crystal	space group	method	result
RuAlO3	#221	MACE-MPA-0 (machine-learned potential)	unit-cell volume (5 atoms) 59.31 Å³
NiCoTe2	#164	PBEsol	cell volume 70.68 Å³; number of atoms in the cell 4; volume per atom 17.67 Å³